[DFT-HSE06] 6H-carborundum, Co_Si defect, 2b site (1/3, 2/3, 0.17): zero-phonon line for electron capture in charge state 0 = 1.51 eV, Franck-Condon shift dFC for capture of an electron by a center of charge 0 = 0.39 eV, average phonon energy for electron capture in charge state 0 = 86 meV, Huang–Rhys factor S (lower bound, electron capture, q = 0) = 4.5, classical electron capture barrier ΔEb (initial charge 0) = 0.81 eV, PL band maximum ħω_max for radiative capture of a CBM electron in charge state 0 = 1.12 eV
[r2SCAN with HSE06 band edges] weberite calcium pyroantimonate, Sb_Ca defect, Wyckoff site 4a, x = 0, y = 0, z = 0 (remark: further charges may be stable): zero-phonon line for electron capture in charge state +3 = 2.06 eV, Franck-Condon shift dFC for capture of an electron by a center of charge +3 = 1.08 eV, average phonon energy for electron capture in charge state +3 = 52 meV, Huang–Rhys factor S (lower bound, electron capture, q = +3) = 20.8, classical electron capture barrier ΔEb (initial charge +3) = 0.23 eV, PL band maximum ħω_max for radiative capture of a CBM electron in charge state +3 = 0.99 eV
[DFT-HSE06] monoclinic zinc diphosphide, S_P defect, crystallographic site 4e, x/a = 0.38, y/b = 0.57, z/c = 0.72: zero-phonon line for electron capture in charge state +1 = 0.75 eV, Franck-Condon shift dFC for capture of an electron by a center of charge +1 = 0.32 eV, average phonon energy for electron capture in charge state +1 = 26 meV, Huang–Rhys factor S (lower bound, electron capture, q = +1) = 12.2, classical electron capture barrier ΔEb (initial charge +1) = 0.14 eV, PL band maximum ħω_max for radiative capture of a CBM electron in charge state +1 = 0.43 eV
[r2SCAN with HSE06 band edges] scheelite calcium tungsten oxide, Oᵢ defect (remark: further charges may be stable): zero-phonon line for electron capture in charge state -1 = 2.49 eV, Franck-Condon shift dFC for capture of an electron by a center of charge -1 = 1.48 eV, average phonon energy for electron capture in charge state -1 = 59 meV, Huang–Rhys factor S (lower bound, electron capture, q = -1) = 25.1, classical electron capture barrier ΔEb (initial charge -1) = 0.17 eV, PL band maximum ħω_max for radiative capture of a CBM electron in charge state -1 = 1.01 eV
[r2SCAN with HSE06 band edges] orthorhombic Ba₅Si₂N₆ [P2₁2₁2₁, No. 19], N_Si defect, Wyckoff site 4a, x = 0.19, y = 0.38, z = 0.15: zero-phonon line for electron capture in charge state 0 = 1.39 eV, Franck-Condon shift dFC for capture of an electron by a center of charge 0 = 0.59 eV, average phonon energy for electron capture in charge state 0 = 55 meV, Huang–Rhys factor S (lower bound, electron capture, q = 0) = 10.6, PL band maximum ħω_max for radiative capture of a CBM electron in charge state 0 = 0.80 eV
[r2SCAN with HSE06 band edges] Mg3WO6 [R-3], Mg vacancy: zero-phonon line for electron capture in charge state -1 = 2.77 eV, Franck-Condon shift dFC for capture of an electron by a center of charge -1 = 1.54 eV, average phonon energy for electron capture in charge state -1 = 56 meV, Huang–Rhys factor S (lower bound, electron capture, q = -1) = 27.6, classical electron capture barrier ΔEb (initial charge -1) = 0.25 eV, PL band maximum ħω_max for radiative capture of a CBM electron in charge state -1 = 1.24 eV
[r2SCAN with HSE06 band edges] trigonal Ag₂InGaO₄ [P-3m1, No. 164], Ag_In defect: zero-phonon line for electron capture in charge state +1 = 1.11 eV, Franck-Condon shift dFC for capture of an electron by a center of charge +1 = 0.32 eV, average phonon energy for electron capture in charge state +1 = 54 meV, PL band maximum ħω_max for radiative capture of a CBM electron in charge state +1 = 0.78 eV
[r2SCAN with HSE06 band edges] monoclinic Zn₃TeS₂ [Cc, No. 9], Li_Zn defect, Wyckoff site 4a, x = 0.04, y = 0.24, z = 0.5 (remark: further charges may be stable): zero-phonon line for electron capture in charge state 0 = 2.12 eV